Cd$_5$SeS$_4$ (R3m), (01-120)-oriented surface by band alignment in G0W0 (on r2SCAN's bands) → ionisation energy of the most stable surface (G₀W₀) 6.89 eV, surface EA (G0W0) 4.91 eV